DFT results

At the HSE level, the V(Ga)-Ca(Ga) associate in monoclinic Ga2O3 (remark: Ca_Ga–v_Ga can rearrange into a lower defect) shows a magnetic moment (q = -1) of 1 μ_B. At the HSE level, the Mg(Hf)-Ga(Hf) associate in HfZrO4 (space group Pc) (ordered alloy structure) (remark: the host may rearrange around Ga_Hf–Mg_Hf(-1)) shows a magnetic moment (q = -1) of 0 μ_B. According to HSE, the Hf(Si)-B(Si) associate in β-Si3N4 (space group P63/m) (remark: some electrons of B_Si–Hf_Si(-2) may be the host's own) has a magnetic moment (q = -2) of 1 μ_B. At the HSE level, the V(O)-Zn(Sn) associate in tetragonal rutile SnO2 shows a magnetic moment (q = 0) of 0 μ_B. At the HSE level, the O(i)-As(Si) associate in 4H-SiC shows a magnetic moment (q = +1) of 0 μ_B and a magnetic moment (q = -1) of 0 μ_B. At the HSE level, the V(N)-Be(B) associate in c-BN shows a magnetic moment (q = +2) of 0 μ_B, a magnetic moment (q = +1) of 1 μ_B, a magnetic moment (q = 0) of 0 μ_B and a magnetic moment (q = -1) of 1 μ_B. According to HSE, Al(Ge) in alpha-quartz GeO2 has a magnetic moment (q = +1) of 2 μ_B, a magnetic moment (q = 0) of 1 μ_B and a magnetic moment (q = -1) of 0 μ_B. According to HSE, the V(Si)-P(Si) associate in zinc-blende SiGe (ordered alloy structure) (remark: P_Si–v_Si(-3) can rearrange into a lower defect; P_Si–v_Si can rearrange into a lower defect) has a magnetic moment (q = -3) of 0 μ_B.